We ran r2SCAN+rVV10 with HSE06 band edges on the rhombohedral Ba₃P₂O₈(0001)/orthorhombic SiSe₂(100) interface and found that its valence band offset ΔEv (positive if lower in SiSe₂) is 0.684 eV and its conduction band offset ΔEc (positive if lower in SiSe₂) is 5.09 eV. When F-43m AlP(110) on P-3m1 HfS2(0001) is calculated with r2SCAN+rVV10 with HSE06 band edges, the valence band offset ΔEv (positive if lower in HfS₂) is 0.51 eV and the conduction band offset ΔEc (positive if lower in HfS₂) is 0.93 eV. When the cubic CdSe(110)/cubic CuI(110) interface is calculated with r2SCAN+rVV10 (remark: not checked against measurements), the valence band offset ΔEv (positive if lower in CuI) is -1.16 eV and the conduction band offset ΔEc (positive if lower in CuI) is -1.78 eV. We ran r2SCAN+rVV10 with HSE06 band edges on the rhombohedral Sr₃V₂O₈(011̄5)/tetragonal CuGaSe₂(103) interface and found that its valence band offset ΔEv (positive if lower in CuGaSe₂) is -3.76 eV and its conduction band offset ΔEc (positive if lower in CuGaSe₂) is 0.108 eV. When the SiC(111)B [F4̄3m]/cubic GaN(111)A interface, fit 3 is calculated with r2SCAN+rVV10 with dielectric-dependent hybrid r2SCAN band edges (remark: not checked against measurements), the valence band offset ΔEv (positive if lower in GaN) is 0.22 eV and the conduction band offset ΔEc (positive if lower in GaN) is -0.67 eV. As measured, the interface of GaN with SiC has a valence band offset of 0.48 eV (in size, (0001) face, type II, capacitance-voltage). As measured, the interface of SiC with GaN has a conduction band offset of 0.62 eV (in size, on 6H-SiC, type-II). We ran r2SCAN+rVV10 with HSE06 band edges on the rhombohedral ZnTiO₃(0001)/monoclinic CaGa₄O₇(201̄) interface and found that its valence band offset ΔEv (positive if lower in CaGa₄O₇) is -0.180 eV and its conduction band offset ΔEc (positive if lower in CaGa₄O₇) is 0.0955 eV. We ran r2SCAN+rVV10 with HSE06 band edges on P63/mmc LiNbO2(0001) on Pbam Ca2SnO4(010) and found that its valence band offset ΔEv (positive if lower in Ca₂SnO₄) is 3.40 eV and its conduction band offset ΔEc (positive if lower in Ca₂SnO₄) is 1.28 eV. We ran r2SCAN+rVV10 with HSE06 band edges on the tetragonal AgAlSe₂(101)/cubic NbFeSb(110) interface and found that its valence band offset ΔEv (positive if lower in NbFeSb) is -0.98 eV and its conduction band offset ΔEc (positive if lower in NbFeSb) is 0.07 eV. We ran r2SCAN+rVV10 with HSE06 band edges on the hexagonal MoS₂(0001)/cubic AlSb(111)B interface and found that its valence band offset ΔEv (positive if lower in AlSb) is -0.85 eV and its conduction band offset ΔEc (positive if lower in AlSb) is -0.95 eV. When the cubic Ar(110)/monoclinic YTaO₄(001) interface is calculated with r2SCAN+rVV10 with HSE06 band edges, the valence band offset ΔEv (positive if lower in YTaO₄) is -2.78 eV and the conduction band offset ΔEc (positive if lower in YTaO₄) is 2.00 eV. We ran r2SCAN+rVV10 with HSE06 band edges on Cc Cu2SiS3(010) on Pm-3m CsBr(110) and found that its valence band offset ΔEv (positive if lower in CsBr) is 1.69 eV and its conduction band offset ΔEc (positive if lower in CsBr) is -1.37 eV. We ran r2SCAN+rVV10 with HSE06 band edges on the cubic SrTiO₃(110)/orthorhombic Sn₂S₃(101) interface and found that its valence band offset ΔEv (positive if lower in Sn₂S₃) is -2.26 eV and its conduction band offset ΔEc (positive if lower in Sn₂S₃) is -0.14 eV. When Amm2 KNbO3(010) on P21/c LaTaO4(100) is calculated with r2SCAN+rVV10 with HSE06 band edges, the valence band offset ΔEv (positive if lower in LaTaO₄) is -0.795 eV and the conduction band offset ΔEc (positive if lower in LaTaO₄) is -2.50 eV. When the cubic AgI(110)/tetragonal ZnSnSb₂(110) interface is calculated with DFT-HSE06 (remark: not checked against measurements), the valence band offset ΔEv (positive if lower in ZnSnSb₂) is -1.19 eV and the conduction band offset ΔEc (positive if lower in ZnSnSb₂) is 0.72 eV. When the orthorhombic InGaN₂(110) [wurtzite (10-10)]/orthorhombic BaPdS₂(010) interface is calculated with r2SCAN+rVV10 with HSE06 band edges, the valence band offset ΔEv (positive if lower in BaPdS₂) is 0.00 eV and the conduction band offset ΔEc (positive if lower in BaPdS₂) is 0.40 eV. We ran r2SCAN+rVV10 with HSE06 band edges on the tetragonal ZrSiO₄(100)/orthorhombic Ca₃AsN(110) interface and found that its valence band offset ΔEv (positive if lower in Ca₃AsN) is -5.42 eV and its conduction band offset ΔEc (positive if lower in Ca₃AsN) is -0.561 eV. When the tetragonal BiOBr(001)/trigonal Sm₂O₂S(0001) interface, fit 2 is calculated with r2SCAN+rVV10 with HSE06 band edges (remark: 4f levels left out), the valence band offset ΔEv (positive if lower in Sm₂O₂S) is -2.00 eV and the conduction band offset ΔEc (positive if lower in Sm₂O₂S) is -3.14 eV. When the orthorhombic Sr₃Sn₂O₇(100)/cubic MgS(100) interface is calculated with r2SCAN+rVV10 with HSE06 band edges, the valence band offset ΔEv (positive if lower in MgS) is -1.95 eV and the conduction band offset ΔEc (positive if lower in MgS) is -1.65 eV. When the cubic AlP(110)/cubic TiPtSn(110) interface is calculated with r2SCAN+rVV10 with HSE06 band edges, the valence band offset ΔEv (positive if lower in TiPtSn) is -1.04 eV and the conduction band offset ΔEc (positive if lower in TiPtSn) is 0.02 eV. We ran r2SCAN+rVV10 with HSE06 band edges on R-3m SrCN2(11-20) on P63mc CdBr2(0001) [4H polytype], fit 2 and found that its valence band offset ΔEv (positive if lower in CdBr₂) is 2.96 eV and its conduction band offset ΔEc (positive if lower in CdBr₂) is 3.48 eV. We ran r2SCAN+rVV10 with HSE06 band edges on the rhombohedral KLaO₂(101̄4)/cubic SrS(100) interface and found that its valence band offset ΔEv (positive if lower in SrS) is -0.59 eV and its conduction band offset ΔEc (positive if lower in SrS) is 1.12 eV. We ran DFT-HSE06 on the tetragonal ZnSiAs₂(100)/cubic GaAs(100) interface, fit 2 (remark: not checked against measurements) and found that its valence band offset ΔEv (positive if lower in GaAs) is -0.13 eV and its conduction band offset ΔEc (positive if lower in GaAs) is 0.23 eV. When the trigonal CuScS₂(112̄0)/orthorhombic BaCeO₃(010) interface is calculated with r2SCAN+rVV10 with HSE06 band edges, the valence band offset ΔEv (positive if lower in BaCeO₃) is 2.42 eV and the conduction band offset ΔEc (positive if lower in BaCeO₃) is 0.37 eV. When the trigonal MgBr₂(0001)/rhombohedral GeTe(112̄0) interface is calculated with r2SCAN+rVV10 with HSE06 band edges, the valence band offset ΔEv (positive if lower in GeTe) is -3.29 eV and the conduction band offset ΔEc (positive if lower in GeTe) is 1.47 eV.